Computed values

formula & symmetry & theory & remark & result \\
\hline
orthorhombic YBiO$_4$ & Cmmm & r²SCAN+rVV10 & - & unit cell volume (Z = 2) 171.4 Å³ \\
hexagonal BaMg$_3$Se$_4$ & P6$_3$/mmc & PBEsol & - & unit-cell volume 372.7 Å³; number of formula units Z 2 \\
orthorhombic LaY$_3$V$_4$O$_{16}$ & C222 & r2SCAN & - & unit cell volume 661.0 Å³; number of atoms in the cell 48 \\
trigonal Zr$_3$Pt$_2$NiGe$_3$ & P3m1 & r²SCAN-L & - & conventional cell volume 169.9 Å³; number of formula units Z 1 \\
trigonal BaCdO$_2$ & P3$_1$21 & HSE06 & - & unit-cell volume (12 atoms) 235.0 Å³; volume per atom 19.58 Å³ \\
rhombohedral PdNiSi$_4$ & R-3m & PET-OMat-S (machine-learned potential) & doubtful: it relaxed to a cell whose proportions differ from the given one's by over 8% & conventional cell volume (hexagonal axes) 267.1 Å³; number of atoms in the cell 18 \\
monoclinic NiFe$_3$O$_6$ & P2$_1$ & r²SCAN+U & - & unit cell volume 199.2 Å³; number of atoms in the cell 20 \\
tetragonal Mo$_2$MnB$_2$ & P4/mbm & PBE & - & unit-cell volume (Z = 2) 106.2 Å³ \\
monoclinic InFeTa$_2$O$_8$ & Cm & r2SCAN & - & unit cell volume (24 atoms) 326.3 Å³ \\
Pt4SiB & C2/m & r2SCAN & - & unit cell volume (Z = 2) 170.3 Å³ \\
rhombohedral Li$_8$PbO$_6$ & R-3 & PBEsol & - & unit cell volume (hexagonal axes) 415.1 Å³; number of formula units Z 3 \\
cuprite Cu$_2$O & - & WC & - & volume of the unit cell (Z = 2) 76.00 Å³; volume per atom 12.67 Å³ \\